Simulation summary

Formula; Space group; System; Method; Result
Ca3TaN3; Cmcm; Ca 2p3/2 core level; HSE06; core-level-to-VBM binding energy difference 344.50 eV
chalcopyrite zinc germanium phosphide; -; P 2p, reference: CoP, in space group 62; r2SCAN; "core-level-to-VBM binding energy difference 128.28 eV; shift in binding energy -1.22 eV; initial-state contribution to the binding energy shift -1.66 eV; screening correction to the initial-state core-level shift 0.44 eV"
AgCd2GaS4; Pmn2_1, no. 31; Ga 2p, reference: gallium, in space group 64; r2SCAN; "core-level-to-VBM binding energy difference 1116.63 eV; shift in binding energy 0.23 eV; initial-state contribution to the binding energy shift -0.86 eV; screening correction to the initial-state core-level shift 1.09 eV"
BiSbTe3; P2/m, no. 10; Bi 4f, reference: bismuth, in space group 166; r2SCAN; "core-level-to-VBM binding energy difference 157.68 eV; shift in binding energy 0.68 eV; initial-state contribution to the binding energy shift 0.62 eV; screening correction to the initial-state core-level shift 0.06 eV"
Zn3V2O8 (zinc orthovanadate); Cmce, no. 64; Zn 2p3/2; HSE06; core-level-to-VBM binding energy difference 1016.12 eV
SiSe2 (silicon diselenide); P2_1/c, no. 14; Si 2p3/2; HSE06; core-level-to-VBM binding energy difference 99.90 eV
chalcopyrite CdGeP2; I-42d; Cd 3d5/2 core level; HSE06; core-level-to-VBM binding energy difference 401.97 eV
perovskite scandium chromite; -; O 1s; HSE06; core-level-to-VBM binding energy difference 527.33 eV
ordered ZnSe0.875S0.125; F-43m, no. 216; S 2p, reference: 2H-TaS2, in space group 194; r2SCAN; "core-level-to-VBM binding energy difference 161.32 eV; shift in binding energy 0.51 eV; initial-state contribution to the binding energy shift -0.11 eV; screening correction to the initial-state core-level shift 0.62 eV"
Dy2O3; Ia-3; O 1s core level, reference: IrO2, in space group 136; r2SCAN; "core-level-to-VBM binding energy difference 527.46 eV; shift in binding energy -2.54 eV; initial-state contribution to the binding energy shift -4.22 eV; screening correction to the initial-state core-level shift 1.69 eV"
Sr3YRhO6; R-3c, no. 167; Rh 3d5/2; HSE06; core-level-to-VBM binding energy difference 306.40 eV
AgTa(PO4)2; C2/m, no. 12; Ta 4f, reference: tantalum, in space group 229; r2SCAN; "core-level-to-VBM binding energy difference 25.90 eV; shift in binding energy 4.30 eV; initial-state contribution to the binding energy shift 2.27 eV; screening correction to the initial-state core-level shift 2.03 eV"
Ba3TiO5; I4/mcm; Ba 3d core level, reference: barium, in space group 229; r2SCAN; "core-level-to-VBM binding energy difference 779.00 eV; shift in binding energy -1.50 eV; initial-state contribution to the binding energy shift -3.30 eV; screening correction to the initial-state core-level shift 1.80 eV"
SrNb2V2O11; Cm, no. 8; O 1s; HSE06; core-level-to-VBM binding energy difference 526.46 eV
CuIn2AsTe2; I-4m2, no. 119; As 3d5/2; HSE06; core-level-to-VBM binding energy difference 40.24 eV
ordered ZnTe0.5Se0.5; P-4m2, no. 115; Zn 2p3/2; HSE06; core-level-to-VBM binding energy difference 1018.62 eV
Zn8TeSe7; F-43m; Se 3d core level, reference: 2H-NbSe2, in space group 194; r2SCAN; "core-level-to-VBM binding energy difference 53.62 eV; shift in binding energy 0.52 eV; initial-state contribution to the binding energy shift -0.23 eV; screening correction to the initial-state core-level shift 0.75 eV"
cubic zirconium oxysulfide; -; S 2p, reference: 2H-TaS2, in space group 194; r2SCAN; "core-level-to-VBM binding energy difference 159.87 eV; shift in binding energy -0.94 eV; initial-state contribution to the binding energy shift -1.57 eV; screening correction to the initial-state core-level shift 0.63 eV"
cubic boron nitride; -; N 1s; HSE06; core-level-to-VBM binding energy difference 395.93 eV
chalcopyrite magnesium germanium phosphide; -; Ge 3d, reference: germanium, in space group 227; r2SCAN; "core-level-to-VBM binding energy difference 29.41 eV; shift in binding energy 0.05 eV; initial-state contribution to the binding energy shift -0.19 eV; screening correction to the initial-state core-level shift 0.24 eV"
GaAlN2; Pmc21; Al 2p3/2 core level; HSE06; core-level-to-VBM binding energy difference 70.92 eV
cubic SrTiO3; Pm-3m; Ti 2p core level, reference: titanium, in space group 194; r2SCAN; "core-level-to-VBM binding energy difference 455.45 eV; shift in binding energy 1.65 eV; initial-state contribution to the binding energy shift -0.13 eV; screening correction to the initial-state core-level shift 1.79 eV"
X2-Y2SiO5; C2/c; O 1s core level; HSE06; core-level-to-VBM binding energy difference 526.80 eV
chalcopyrite copper indium telluride; -; Cu 2p3/2; HSE06; core-level-to-VBM binding energy difference 930.08 eV
YScO3 (yttrium scandate); Imma, no. 74; Y 3d5/2; HSE06; core-level-to-VBM binding energy difference 154.05 eV
bismuthinite (bismuth sulfide); -; Bi 4f, reference: bismuth, in space group 166; r2SCAN; "core-level-to-VBM binding energy difference 157.27 eV; shift in binding energy 0.27 eV; initial-state contribution to the binding energy shift -0.22 eV; screening correction to the initial-state core-level shift 0.49 eV"
Sc4C3; I-43d, no. 220; C 1s, reference: graphite, in space group 194; r2SCAN; "core-level-to-VBM binding energy difference 281.50 eV; shift in binding energy -2.90 eV; initial-state contribution to the binding energy shift -1.71 eV; screening correction to the initial-state core-level shift -1.19 eV"
Ag2CdGeS4; Pmn21; Ag 3d5/2 core level; HSE06; core-level-to-VBM binding energy difference 364.92 eV
2H-MoS2; P63/mmc; Mo 3d core level, reference: molybdenum, in space group 229; r2SCAN; "core-level-to-VBM binding energy difference 228.69 eV; shift in binding energy 0.79 eV; initial-state contribution to the binding energy shift 0.52 eV; screening correction to the initial-state core-level shift 0.27 eV"
ordered Hf0.75Ti0.25O2; I-42m, no. 121; Hf 4f7/2; HSE06; core-level-to-VBM binding energy difference 13.64 eV
Sr4Hf3O10; I4/mmm, no. 139; Hf 4f7/2; HSE06; core-level-to-VBM binding energy difference 13.04 eV
CdZn2S3; Cc, no. 9; Zn 2p3/2; HSE06; core-level-to-VBM binding energy difference 1017.81 eV